Zr₄O (Cmce, #64) by r2SCAN -> conventional cell volume (Z = 4) 383.8 Å³
GaSn₂Zr (I4/mmm, #139) by r2SCAN -> unit-cell volume (8 atoms) 172.6 Å³
BiYNa₂Se₄ (P2/m, #10) by PET-MAD-S 1.6 (machine-learned potential) -> unit cell volume (8 atoms) 211.1 Å³
Sn5S2Se3 (I4/mmm) by CAM-B3LYP+SOC (remark: doubtful: it relaxed to a cell whose proportions differ from the given one's by over 8%) -> unit-cell volume 596.1 Å³, number of formula units Z 2
InCu₃ (I4/mmm, #139) by r2SCAN -> unit cell volume (Z = 4) 221.1 Å³
NbTaMg₆N₆ (Amm2, #38) by r2SCAN -> cell volume 367.0 Å³, number of formula units Z 2, volume per atom 13.11 Å³
Al₅Ti (P6̄2m, #189) by MACE-MPA-0 (machine-learned potential) -> cell volume 97.47 Å³, number of atoms in the cell 6, volume per atom 16.24 Å³
Rb2PdF6 (Fm-3m) by HSE06 -> unit cell volume 662.9 Å³, number of formula units Z 4
FeSr₄O₅ (C2, #5) by r²SCAN+rVV10 -> volume of the unit cell (Z = 2) 314.0 Å³, volume per atom 15.70 Å³
Zr4Ta3TiGe4 (I-42m) by r²SCAN+SOC -> unit-cell volume 443.9 Å³, number of formula units Z 2
AlGa₂N₃ (C222₁, #20) by PET-OMAD-S (machine-learned potential) -> unit cell volume 265.8 Å³, number of atoms in the cell 24, volume per atom 11.08 Å³
HfZrMoN3 (P3m1) by PBE -> volume of the unit cell 135.3 Å³, number of atoms in the cell 12